Crystal & Symmetry & Functional & Remark & Formation energy from the elements [eV per atom] & experiment \\
\hline
AuGa4 & No. 229 & r²SCAN & - & 0.23 & - \\
Cl4IKTi2 & No. 12 & r2SCAN+U & - & -1.75 & - \\
MgCu2-type BaRh2 & - & r²SCAN & - & -0.15 & - \\
Ag3LiSn2Te4 & No. 99 & HSEsol & - & -0.33 & - \\
C4Li9N11 & No. 82 & r²SCAN & - & -0.63 & - \\
CaHF (calcium hydride fluoride) & No. 131 & r²SCAN & - & -2.44 & - \\
Ni4P9Si3 & No. 146 & r²SCAN & - & -0.34 & - \\
N2SrTi & No. 129 & r²SCAN & - & -1.61 & - \\
K2Al2Sb2O7 & P-3m1 & HSE & - & -2.20 & - \\
AuRhY3 & No. 146 & r²SCAN & - & -0.75 & - \\
β-dipotassium carbonate & No. 15 & HSE & - & -1.82 & K2CO3 (P21/c): formation enthalpy -1150.2 kJ/mol (powder, 298.15 K, solution calorimetry) \\
Cs2Cu2Te4Ti & No. 21 & r2SCAN+rVV10 & - & -0.87 & - \\
LuScRuCu & P4/nmm & r²SCAN & - & -0.44 & - \\
AgCO3 & No. 12 & optB86b-vdW & - & -0.83 & - \\
S4TaY & No. 13 & rSCAN & doubtful: it includes the strain energy of another functional's geometry & -1.59 & - \\
Ni2VSe4 & C2/m & r²SCAN & - & -0.55 & - \\
Mg4NiS5 & No. 166 & r²SCAN & - & -1.40 & - \\
LiTmO2 (lithium thulium oxide) & No. 141 & HSE & - & -3.09 & - \\
LiGaAl & Cmcm & GGA-PBE & - & -0.19 & - \\
LiSrBiTe & P4/nmm & r2SCAN+rVV10 & - & -1.20 & - \\
InPt & No. 194 & r²SCAN & - & -0.63 & - \\
In2PbS4 & No. 62 & r2SCAN+rVV10 & - & -0.77 & - \\
CsWO2F3 & Imma & r²SCAN & - & -2.81 & - \\
InNaO6Si2 pyroxene & - & HSE & - & -2.49 & - \\
P2Ru2Sr & No. 139 & r²SCAN & - & -1.04 & - \\
HgIn2Te2 & No. 166 & r2SCAN+rVV10 & - & -0.25 & - \\
HfNb3O8 & No. 8 & revPBE & doubtful: it includes the strain energy of another functional's geometry & -2.69 & - \\
Fe4RbS5 & No. 12 & r²SCAN & - & -0.77 & - \\
CaAl2Si2-type As2BaCd2 & - & r2SCAN+rVV10 & - & -0.80 & - \\
CuLi5NiSi2 & No. 156 & GGA-PBEsol & - & -0.29 & - \\
MnRu2Ga2Ge2 & I41 & r²SCAN & - & -0.14 & - \\
Cs2Se (cesium selenide) & No. 62 & r2SCAN+rVV10 & - & -1.32 & - \\